HSE06 hybrid DFT gives SrAlBO4 (Cc) a net spin moment of 0.00 μB per atom.
r2SCAN+rVV10 gives Rb2Po2O5 (I-4m2) a net spin moment of 0.00 μB per atom.
r2SCAN+rVV10 predicts that KFe4AsTe3 (Amm2) has a net spin moment of 0.00 μB per atom.
r2SCAN+rVV10 predicts that Ag2SnBr2F4 (I4/mmm) has a net spin moment of 0.00 μB per atom.
r2SCAN+rVV10 gives CrTe2Cl (Cmcm) a net spin moment of 0.00 μB per atom.
r2SCAN+U predicts that CoO (cobalt monoxide) (P-3m1) (remark: the magnetic order is undecided) has a net spin moment of 0.10 μB per atom.
r2SCAN+rVV10 predicts that UO2(OH)2·H2O (Pnc2) has a net spin moment of 0.00 μB per atom.
r2SCAN meta-GGA gives PbSn2GeS4 (Cm) a net spin moment of 0.00 μB per atom.
r2SCAN+rVV10 gives SrCa2H6 (P-3m1) a net spin moment of 0.00 μB per atom.
r2SCAN meta-GGA gives Rb2CO3 (rubidium carbonate) (P21/c) a net spin moment of 0.00 μB per atom.
r2SCAN meta-GGA gives La2O2(CN2) (Fmm2) a net spin moment of 0.00 μB per atom.
DFT (PBE) predicts that Ru (ruthenium metal) has a net spin moment of 0.00 μB per atom.
r2SCAN meta-GGA predicts that NaPbF3 (R3c) has a net spin moment of 0.00 μB per atom.
r2SCAN meta-GGA predicts that Zn2(OH)4·3H2O (C2) has a net spin moment of 0.00 μB per atom.
r2SCAN meta-GGA gives NaLi2PtH3 (P4/mmm) a net spin moment of 0.00 μB per atom.
r2SCAN meta-GGA gives LaRh3ZnSi (P-6m2) a net spin moment of 0.00 μB per atom.
r2SCAN meta-GGA gives ReB2 (rhenium diboride) (P6/mmm) a net spin moment of 0.00 μB per atom.
r2SCAN meta-GGA predicts that TiPtSi (Pnma) has a net spin moment of 0.00 μB per atom.
r2SCAN meta-GGA predicts that Na2RuNbO6 (C2/m) has a net spin moment of 0.00 μB per atom.
r2SCANh gives TlBa2TaO6 (I4/m) a net spin moment of 0.00 μB per atom.
r2SCAN meta-GGA gives Lu2O2S (lutetium oxysulfide) (P63/mmc) a net spin moment of 0.00 μB per atom.
r2SCAN+D3 predicts that NbS2Cl2 (C2/m) has a net spin moment of 0.00 μB per atom.
r2SCAN+rVV10 gives K3Li2Be6F17 (R3) a net spin moment of 0.00 μB per atom.
r2SCAN meta-GGA gives ScMn6Ge6 (Immm) a net spin moment of 0.99 μB per atom.